First-principles data

AgSn2InTe4 (P2/m) / DFT-LDA / computed band gap 0.00 eV
trigonal BaGaSn (#156) / r²SCAN / resistivity times mean free path along worst axis 29.3 ×10⁻¹⁶ Ω m²
cubic Nb6IrPt (#200) / r²SCAN / elastic constant (C11) 410 GPa / elastic constant (C12) 133 GPa / elastic constant (C44) 76.5 GPa
F-43m InP(110) on Immm Sr2PdO3(001) / r²SCAN+rVV10 with HSE06 band edges / valence offset (film less substrate) 0.693 eV / conduction offset (film less substrate) 0.0447 eV